Calculated properties

According to PBEsol, IrCo3Ni2 (Amm2) has a volume of the conventional unit cell (Z = 2) of 133.9 Å³.